Computed values

D022 Mn3Ga in I4/mmm | GGA-PBEsol | cell volume V 96.62 Å³ | number of atoms in the cell 8
Bi4Se2S3Te in Cm | PET-OMat-S+D3(BJ) (machine-learned potential) | volume of the unit cell 555.9 Å³ | number of formula units Z 2
NaSiSe2 in C2/m | r²SCAN | volume of the conventional unit cell 448.3 Å³ | number of formula units Z 4
YSc5WO12 in P1 | HSE | unit cell volume 221.7 Å³ | number of formula units Z 1 | volume per atom 11.67 Å³
Ta5V16S40 in Pm | r²SCAN | cell volume (Z = 1) 1160 Å³
Co3In3P4 in Pm | r²SCAN+rVV10 | cell volume V (80 atoms) 1296 Å³
Hf2RuPdBi2 in I-42d | r²SCAN | unit cell volume 527.0 Å³ | number of atoms in the cell 24 | volume per atom 21.96 Å³
RbFeSiO4 in P31c | r²SCAN+U | cell volume 225.1 Å³ | number of atoms in the cell 14
CsVF6 in R-3m | r²SCAN | unit cell volume (hexagonal axes) 423.6 Å³ | number of atoms in the cell 24
Sc6Zn5In in Cmmm | PET-MAD-S 1.6 (machine-learned potential) | cell volume 461.9 Å³ | number of formula units Z 2
Li3NbS4 in P-43m | GGA-PBEsol | volume of the conventional unit cell (Z = 1) 217.2 Å³ | volume per atom 27.15 Å³
HfZn2Sb in I-4m2 | MACE-MPA-0 (machine-learned potential) | unit cell volume (Z = 2) 145.6 Å³
NbAl in Cmmm | MS-B86bl | cell volume V 66.93 Å³ | number of formula units Z 2
Li4Tb3DyTe8 in R-3m | r²SCAN+rVV10 | volume of the unit cell (hexagonal axes, 48 atoms) 1366 Å³
AlGa3N3P in Pm | r²SCAN | cell volume 105.8 Å³ | number of atoms in the cell 8
BeZn3STe3 in R3m | HSE | unit cell volume (hexagonal axes, 24 atoms) 596.4 Å³ | volume per atom 24.85 Å³
Ba3La in P-6m2 | SevenNet-0 (machine-learned potential) | unit cell volume 216.9 Å³ | number of formula units Z 1
Ti2Pd3 in Cmcm | EAM (force field) | unit cell volume (20 atoms) 326.1 Å³ | volume per atom 16.31 Å³
calcium orthostannate (Ca2SnO4) in Pbam | r²SCAN+D3(BJ) | unit cell volume (Z = 2) 180.2 Å³
SmFeCo in Imma | r²SCAN | cell volume 198.7 Å³ | number of atoms in the cell 12 | volume per atom 16.56 Å³
CaBeAsH in P3m1 | PBEsol+D3(BJ) | volume of the unit cell (4 atoms) 54.15 Å³
B2PSb in R3m | PET-MAD-S 1.6 (machine-learned potential) | volume of the conventional unit cell (hexagonal axes, Z = 3) 176.7 Å³
HgSc2S4 in Fd-3m | r²SCAN | volume of the conventional unit cell 1257 Å³ | number of formula units Z 8
CdTiO2Cl2 in Pmm2 | vdW-DF-cx | volume of the unit cell 109.5 Å³ | number of formula units Z 1
NbV2C in Cmcm | PET-OMat-S (machine-learned potential) | unit cell volume (16 atoms) 192.6 Å³
MgHg3Zn2S2Se4 in P1 | PET-OMat-S+D3(BJ) (machine-learned potential) | unit cell volume 301.9 Å³ | number of formula units Z 1
B2 rhodium aluminide in Pm-3m | MACE-MPA-0 (machine-learned potential) | unit cell volume (2 atoms) 27.03 Å³ | volume per atom 13.51 Å³
Ge2AlTaO6 in R-3m | HSE | conventional cell volume (hexagonal axes) 356.1 Å³ | number of formula units Z 3
CuAu-ordered copper indium sulfide | PET-MAD-S 1.6 (machine-learned potential) | cell volume (Z = 1) 84.82 Å³
Li2MnPaSe4 in I-4m2 | r²SCAN | unit cell volume 357.8 Å³ | number of formula units Z 2 | volume per atom 22.36 Å³
Ca3Se2Cl2 in R-3m | r²SCAN+rVV10 | unit cell volume (hexagonal axes, 21 atoms) 552.7 Å³
SrZn2Sb2 in P-3m1 | r²SCAN | volume of the conventional unit cell (Z = 1) 136.5 Å³ | volume per atom 27.31 Å³